Q: What does N12 give for CaSbSe3 (R-3)?
A: The calculated smallest valence-to-conduction band gap at the same k-point is 1.461 eV.

Q: What does r2SCAN give for Pb2Cu(BO3)2 (P2_1/c)?
A: The Pb root mean square displacement (1D RMSD) at 298 K is 0.103 angstrom, the Cu root mean square displacement (1D RMSD) at 298 K is 0.089 angstrom, the B root mean square displacement (1D RMSD) at 298 K is 0.091 angstrom and the O root mean square displacement (1D RMSD) at 298 K is 0.108 angstrom.

Task: estimate the r2SCAN result for BaMn2As2 (I4/mmm).
Answer: Vzz(Ba) -3.21 ×10²¹ V/m², Ba-site field-gradient asymmetry parameter 0.00, Ba quadrupolar coupling constant CQ (absolute value) 18.3 MHz, Ba NQR frequency ν_NQR (highest line) 9.15 MHz, Vzz(Mn) 2.22 ×10²¹ V/m² and Mn-site field-gradient asymmetry parameter 0.00

Q: What does LDA give for NbSnS2Se2 (P-6m2) (under 1 GPa)?
A: The wavenumber of the lowest-lying optical phonon at the Brillouin zone centre (negative if imaginary) is 44.41 cm^-1.

Task: estimate the r2SCAN result for LiPt2 (Fd-3m).
Answer: unscreened intraband plasma energy 5.74 eV, position of the lowest plasmon resonance 15.15 eV, −ε1/ε2 at 633 nm 0.74, percentage of solar radiation absorbed by an opaque slab 29 %, visible light transmittance of a 10 nm film 20 % and interband ε2 averaged over 800–2500 nm 41

Q: What does r2SCAN give for La3Ni2Ga4 (C2/m)?
A: The lanthanum 5d density of states at the Fermi energy per eV per lanthanum atom is 0.81, the lanthanum 4f density of states at the Fermi energy per eV per lanthanum atom is 0.089, the nickel 3d density of states at the Fermi energy per eV per nickel atom is 0.54, the gallium 4s density of states at the Fermi energy per eV per gallium atom is 0.041 and the gallium 4p density of states at the Fermi energy per eV per gallium atom is 0.44.

Q: What does rev-vdW-DF2 give for LaYO3 (R-3)?
A: The calculated smallest valence-to-conduction band gap at the same k-point is 4.371 eV.

Task: estimate the r2SCAN+SOC result for Ni4Rh (I4/m).
Answer: orbital contribution to the Ni magnetic moment with spins oriented along the c axis 0.053 μ_B and orbital moment μL of Ni for spins parallel to the a axis 0.053 μ_B

Q: What does r2SCAN+rVV10 give for P4/nmm BiOF(001) on Fm-3m Cs2PtCl6(100)?
A: The W_sep is 0.18 J/m2, the shortest interfacial contact distance is 3.16 angstrom and the interface dipole is 0.11 eV.

Task: estimate the r2SCAN result for Ir3Ge (I4/mcm).
Answer: formation enthalpy -0.09 eV atom⁻¹

Q: What does RPBE give for a HfMn6Sn6(0001) slab (P6/mmm)?
A: The RPBE adsorption energy of CO is -1.20 eV, the RPBE adsorption energy of COOH is -0.12 eV and the E_ads(CO) − E_ads(COOH) (RPBE) is -1.08 eV.

Q: What does r2SCAN give for Ti3VN4 (Pm-3m)?
A: The formation enthalpy is -1.79 eV atom⁻¹.

Task: estimate the r2SCAN+SOC result for SrFeRhO6 (P312).
Answer: magnetocrystalline anisotropy constant -6.02 MJ/m³ and E_MCA -2.2 meV per magnetic atom

Task: estimate the r2SCAN result for AuVSe2 (P6_3/mmc).
Answer: E_hull 69 meV per atom, cohesion energy 3.88 eV atom⁻¹, ρ 8.08 g/cm^3 and ΔEf with SOC -0.582 eV atom⁻¹

Task: estimate the r2SCAN+U result for NiGeTeO6 (P-31c).
Answer: V/N 10.6 Å³ per atom

Task: estimate the r2SCAN result for HfCo4Al8 (I4/mmm).
Answer: Co quadrupolar coupling constant CQ (absolute value) 26.3 MHz and Co NQR frequency ν_NQR (highest line) 5.15 MHz

Task: estimate the r2SCAN+rVV10 result for Tl6SBr4 (P4/mnc).
Answer: V/N 31.5 Å³ per atom

Task: estimate the rSCAN result for In2NAs (P3m1) (+1.5% isotropic strain within the (10-10) plane).
Answer: average DOS within approximately ±0.2 eV of the Fermi level 0.172 states/eV per atom and ⟨vF⟩ 3.851 10⁵ m/s

Q: What does r2SCAN give for MgTiZnIn (Pmmm)?
A: The Ti quadrupolar coupling constant CQ (absolute value) is 3.72 MHz, the Ti NQR frequency ν_NQR (highest line) is 0.717 MHz, the Vzz(Zn) is 4.66 ×10²¹ V/m², the Zn-site field-gradient asymmetry parameter is 0.60, the Zn quadrupolar coupling constant CQ (absolute value) is 13.8 MHz and the Zn NQR frequency ν_NQR (highest line) is 3.89 MHz.

Task: estimate the r2SCAN result for HfVB3 (Cmcm).
Answer: formation enthalpy -0.92 eV atom⁻¹

Task: estimate the HSE06 result for Np2NCl3 (C2/m).
Answer: calculated direct gap Eg^dir 1.69 eV

Q: What does r2SCAN+rVV10 give for C2H7NS (Cc)?
A: The m*h (7° off [10−1]) is 0.87 m₀, the mh* (∥ b) is 1.6 m₀ and the effective mass of holes at 20° to the bc-plane normal is 7.7 m₀.

Q: What does OFR2 give for ScZrRu2 (Fm-3m) (remark: doubtful: the average over energy may be far from the value at the Fermi level itself, and can even change the other way)?
A: The average DOS within approximately ±0.4 eV of the Fermi level is 0.516 states/eV per atom.

Q: What does r2SCAN+rVV10 give for C4H4MnN8O2 (P21/c)?
A: The antiferromagnetic transition temperature is 170 K, the MFA critical temperature Tc is 241 K, the ΘCW is -260 K, the width of the magnon spectrum is 25 meV, the fastest spin-wave speed is 19 km/s and the smallest spin wave velocity is 6.7 km/s.